First-principles data

| crystal | space group | functional | lattice vibrational entropy at 50 K [J/(mol K)] | lattice vibrational entropy at 100 K [J/(mol K)] | lattice vibrational entropy at 200 K [J/(mol K)] | lattice vibrational entropy at 298 K [J/(mol K)] | lattice vibrational entropy at 600 K [J/(mol K)] | lattice vibrational entropy at 1000 K [J/(mol K)] | experimental value |
|---|---|---|---|---|---|---|---|---|---|
| O₁₂Rb₂TeW₃ | P31c | DFT (r2SCAN) | 63 | 153 | 313 | 439 | 706 | 923 | - |
| In₅IrLa | P4/mmm | DFT (r2SCAN) | 49.0 | 130.2 | 238.0 | 304.5 | 425.6 | 513.8 | - |
| HoO₂Rb | R-3m | DFT (r2SCAN) | 11.6 | 36.4 | 79.2 | 112.0 | 176.8 | 226.4 | - |
| NpPS₄ | I4₁/acd | DFT (r2SCAN) | 22.8 | 62.4 | 129.0 | 177.6 | 273.6 | 348.0 | - |
| K₂Li₁₄O₁₄Pb₃ | Immm | DFT (r2SCAN) | 43 | 145 | 386 | 610 | 1102 | 1502 | - |
| CaO₆SiTe | P312 | DFT (r2SCAN) | 5.4 | 26.1 | 79.2 | 131.4 | 256.5 | 362.7 | - |
| CaSeO4 | Cmce | DFT (r2SCAN) | 8.4 | 33.6 | 82.8 | 123.0 | 210.0 | 281.4 | - |
| Cu2MnGeSe4 | Pmn21 | DFT (r2SCAN) | 42.4 | 113.6 | 224.0 | 297.6 | 433.6 | 534.4 | - |
| Cl₉Cs₃V₂ | P6₃/mmc | r2SCAN+U+rVV10 | 92 | 224 | 416 | 543 | 780 | 956 | - |
| AuCsSe₃ | C2/c | r2SCAN+rVV10 | 60.5 | 120.0 | 195.5 | 243.0 | 328.5 | 392.0 | - |
| Ca2ZnPN | P21/m | DFT (r2SCAN) | 8.0 | 34.5 | 89.0 | 130.0 | 211.0 | 273.5 | - |
| Hf4C3 | R-3m | DFT (r2SCAN) | 11.2 | 46.2 | 109.9 | 159.6 | 266.0 | 351.4 | - |
| CuPSe | Pnma | DFT (r2SCAN) | 10.2 | 31.5 | 68.4 | 94.5 | 144.3 | 182.1 | - |
| Y2Cu(SO4)2(TeO3)2 | P-1 | DFT (r2SCAN) | 32 | 113 | 277 | 410 | 706 | 953 | - |
| lead carbodiimide (PbCN2) | Pnma | r2SCAN+rVV10 | 16.8 | 40.8 | 77.6 | 104.0 | 158.8 | 204.0 | - |
| Ca₃CoO₆Rh | P-1 | r2SCAN+U | 11 | 53 | 151 | 233 | 404 | 539 | - |
| Mg5CdO6 | C2/m | DFT (r2SCAN) | 5 | 30 | 115 | 198 | 379 | 526 | - |
| F₈TiZn₂ | C2/m | DFT (r2SCAN) | 19 | 70 | 176 | 262 | 434 | 571 | - |
| AlCu₂GaS₄ | I-42m | DFT (r2SCAN) | 21.6 | 68.8 | 156.0 | 222.4 | 352.8 | 452.0 | - |
| Ba2HfS4 | I4/mmm | r2SCAN+rVV10 | 42.0 | 107.1 | 203.0 | 266.0 | 383.6 | 471.8 | - |
| CrO₈W₂Y | P2/c | r2SCAN+U | 13 | 50 | 139 | 220 | 397 | 542 | - |
| corundum (aluminum(III) oxide) (Al2O3) | - | DFT (r2SCAN) | 0.5 | 4.5 | 25.0 | 51.0 | 118.0 | 177.0 | standard entropy 50.92 J/(mol K) (α) |
| Cs₂F₄V | I4/mmm | r2SCAN+U | 30.8 | 83.3 | 170.1 | 231.7 | 347.9 | 435.4 | - |
| rubidium triiodide (RbI3) | Pnma | r2SCAN+rVV10 | 63.2 | 120.8 | 186.4 | 225.6 | 295.2 | 346.0 | standard entropy 226 J/(mol K) (orthorhombic) |